r²SCAN predicts that ZrFe6Sn6 (P6/mmm) has a per-atom electron population of the occupied Sn(5p) states of 2.9 and a Sn 5p-band center vs. E_F (occupied states) of -3.75 eV. r2SCAN+rVV10 predicts that ordered InAs0.875P0.125 (F-43m) has a per-atom electron population of the occupied In(5s) states of 1.0, an In 5s-band center vs. VBM (occupied states) of -5.90 eV, a per-atom electron population of the occupied In(5p) states of 1.7, a per-atom electron population of the occupied As(4s) states of 1.5, an As 4s-band center vs. VBM (occupied states) of -10.62 eV and a per-atom electron population of the occupied As(4p) states of 3.8. r2SCAN+rVV10 gives Rb3CePu2Te6 (C2/m) a per-atom electron population of the occupied Rb(4p) states of 6.0, a Rb 4p-band center vs. VBM (occupied states) of -11.61 eV, a per-atom electron population of the occupied Ce(5d) states of 1.8, a per-atom electron population of the occupied Ce(4f) states of 1.2, a Ce 4f-band center vs. VBM (occupied states) of -0.14 eV and a per-atom electron population of the occupied Pu(6d) states of 2.0. r²SCAN predicts that SrRhSi2 (P2_1/m) has a per-atom electron population of the occupied Rh(4d) states of 8.5, a Rh 4d-band center vs. E_F (occupied states) of -3.34 eV, a per-atom electron population of the occupied Si(3p) states of 3.0 and a Si 3p-band center vs. E_F (occupied states) of -3.35 eV. r²SCAN gives ordered inverse spinel zinc orthostannate (P4_122) a per-atom electron population of the occupied Zn(3d) states of 9.9, a Zn 3d-band center vs. VBM (occupied states) of -4.19 eV, a per-atom electron population of the occupied Sn(5s) states of 0.6, a Sn 5s-band center vs. VBM (occupied states) of -6.50 eV, a per-atom electron population of the occupied Sn(5p) states of 0.9 and a Sn 5p-band center vs. VBM (occupied states) of -4.11 eV. r²SCAN predicts that TiNbSb (I4/mmm) has a per-atom electron population of the occupied Ti(3d) states of 3.0, a Ti 3d-band center vs. E_F (occupied states) of -1.65 eV, a per-atom electron population of the occupied Nb(4d) states of 4.4, a Nb 4d-band center vs. E_F (occupied states) of -2.21 eV, a per-atom electron population of the occupied Sb(5s) states of 1.5 and a Sb 5s-band center vs. E_F (occupied states) of -10.47 eV. r2SCAN+rVV10 predicts that C20H24Cl4N2O4Pd (P-1) has a per-atom electron population of the occupied N(2p) states of 3.5, a N 2p-band center vs. VBM (occupied states) of -7.40 eV, a per-atom electron population of the occupied H(1s) states of 0.6, a H 1s-band center vs. VBM (occupied states) of -6.35 eV, a per-atom electron population of the occupied Pd(4d) states of 8.8 and a Pd 4d-band center vs. VBM (occupied states) of -1.46 eV. r²SCAN gives Y4Pd12Ga (Im-3m) a per-atom electron population of the occupied Y(4d) states of 1.9, an Y 4d-band center vs. E_F (occupied states) of -3.11 eV, a per-atom electron population of the occupied Pd(4d) states of 9.3, a Pd 4d-band center vs. E_F (occupied states) of -3.20 eV, a per-atom electron population of the occupied Ga(4s) states of 1.1 and a Ga 4s-band center vs. E_F (occupied states) of -7.58 eV.